TaNbOs intermetallic (Cmmm)
functional: DFT-r2SCAN
cell volume (12 atoms): 198.1 Å³

Co2GaGe (cobalt gallium germanide) (Fm-3m)
functional: DFT-PBEsol
conventional cell volume (Z = 4): 186.8 Å³

Ba3Ni2PdO9 (P63/mmc)
functional: r²SCAN+U
unit cell volume (30 atoms): 413.4 Å³

EuScZn4 intermetallic (Pmmm)
functional: DFT-HSE06
volume of the conventional unit cell: 121.0 Å³
number of formula units Z: 1

LiF (Fm-3m)
functional: r²SCAN+D3(BJ)-ATM
cell volume V: 62.58 Å³
number of atoms in the cell: 8
volume per atom: 7.822 Å³

Cu2B2O5 (P-1)
functional: r²SCAN+U+rVV10
unit-cell volume (Z = 2): 173.0 Å³

GdCo4Ni intermetallic (Cmmm)
functional: MACE-MPA-0 (machine-learned potential)
unit cell volume (12 atoms): 167.0 Å³

TiO2 (titanium oxide) (P2_1/c)
functional: PET-OMat-S+D3(BJ) (machine-learned potential)
unit cell volume (Z = 8): 590.7 Å³

KAuI2 (potassium gold iodide) (C2/m)
functional: r²SCAN+rVV10
cell volume V: 324.0 Å³
number of formula units Z: 2

WRhPt intermetallic (Imm2)
functional: DFT-PBEsol
unit cell volume: 87.26 Å³
number of formula units Z: 2
volume per atom: 14.54 Å³

Cd4Hg6Se4Te5S (Pm)
functional: PET-OMat-S (machine-learned potential)
volume of the conventional unit cell: 661.4 Å³
number of formula units Z: 1

AgTi2S4 (silver titanium sulfide) (Fd-3m)
functional: DFT-r2SCAN
cell volume V (56 atoms): 1095 Å³
volume per atom: 19.56 Å³

TiTaCAl (R3m)
functional: DFT-PBE
unit-cell volume (hexagonal axes): 171.9 Å³
number of formula units Z: 3

MgCd4S5 (magnesium cadmium sulfide) (I-4m2)
functional: DFT-r2SCAN
cell volume V: 496.9 Å³
number of formula units Z: 2

CuMnCrO4 (copper manganese chromium oxide) (Imma)
functional: r²SCAN+U
cell volume (Z = 4): 288.4 Å³

Sc2O3 (scandium oxide) (Pbca)
functional: SevenNet-0 (machine-learned potential)
cell volume V: 470.0 Å³
number of formula units Z: 8